Calculated properties

[DFT-LDA] W3Co2Ni in P-3m1: unit cell volume = 76.05 Å³, number of atoms in the cell = 6
[HSE06 hybrid DFT] CoAsS (cobalt arsenide sulfide) in Pmn2_1: volume of the conventional unit cell = 87.46 Å³, number of formula units Z = 2, volume per atom = 14.58 Å³
[rev-vdW-DF2] Te2Se in R3m: volume of the unit cell (hexagonal axes, 9 atoms) = 275.7 Å³
[HISS] Sc3SnP2 in P6_3/mmc: cell volume V = 247.2 Å³, number of formula units Z = 2, volume per atom = 20.60 Å³